Bi₃InS₆ (R3m) by r2SCAN+rVV10 => mean Bader charge (Bi) 1.32 e, mean Bader charge (In) 1.40 e, mean Bader charge (S) -0.89 e
TiRh₅ (Cmmm) by DFT-r2SCAN => mean Bader charge (Ti) 1.56 e, mean Bader charge (Rh) -0.31 e
Mg₅AgAu₄ (P4/mmm) by DFT-r2SCAN => mean Bader charge (Mg) 1.61 e, mean Bader charge (Ag) -1.35 e, mean Bader charge (Au) -1.67 e
Fe₆GaSi (P4/mmm) by DFT-r2SCAN => mean Bader charge (Fe) 0.07 e, mean Bader charge (Ga) -0.10 e, mean Bader charge (Si) -0.35 e
MnRhPt₂ (Cmmm) by DFT-r2SCAN => mean Bader charge (Mn) 1.00 e, mean Bader charge (Rh) 0.05 e, mean Bader charge (Pt) -0.53 e
TlEuI₃ (Cmcm) by r2SCAN+rVV10 => mean Bader charge (Tl) 0.63 e, mean Bader charge (Eu) 1.47 e, mean Bader charge (I) -0.70 e
double half-Heusler Ti₂FeNiSb₂ by DFT-r2SCAN => mean Bader charge (Ti) 1.35 e, mean Bader charge (Fe) -0.84 e, mean Bader charge (Ni) -0.91 e, mean Bader charge (Sb) -0.47 e
Sc8P3NS3 (R-3m) by DFT-r2SCAN => mean Bader charge (Sc) 1.61 e, mean Bader charge (P) -2.00 e, mean Bader charge (N) -2.01 e, mean Bader charge (S) -1.62 e
BaMg₁₀Zn₂ (Fmmm) by DFT-r2SCAN => mean Bader charge (Ba) 0.98 e, mean Bader charge (Zn) -2.38 e
MnPt12Sn3 (P4/mmm) by DFT-r2SCAN => mean Bader charge (Mn) 1.12 e, mean Bader charge (Pt) -0.40 e, mean Bader charge (Sn) 1.24 e
Y₄NiAg (F4̄3m) by DFT-r2SCAN => mean Bader charge (Y) 1.13 e, mean Bader charge (Ni) -2.48 e, mean Bader charge (Ag) -1.64 e
Ca₃MgP (P2₁/m) by r2SCAN+rVV10 => mean Bader charge (Ca) 1.26 e, mean Bader charge (Mg) -1.58 e, mean Bader charge (P) -2.20 e
Gd₂(BO₃)F₃ (P2₁/c) by DFT-r2SCAN => mean Bader charge (Gd) 2.31 e, mean Bader charge (B) 2.42 e, mean Bader charge (O) -1.54 e, mean Bader charge (F) -0.81 e
CuAsTe (Pnma) by DFT-r2SCAN => mean Bader charge (Cu) 0.20 e, mean Bader charge (As) -0.02 e, mean Bader charge (Te) -0.18 e
YCo₂GaC (Cmcm) by DFT-r2SCAN => mean Bader charge (Y) 1.83 e, mean Bader charge (Co) -0.17 e, mean Bader charge (Ga) -0.20 e, mean Bader charge (C) -1.29 e
K2Pd(OH)6 (R-3) by DFT-r2SCAN => mean Bader charge (K) 0.87 e, mean Bader charge (Pd) 1.54 e, mean Bader charge (O) -1.13 e, mean Bader charge (H) 0.58 e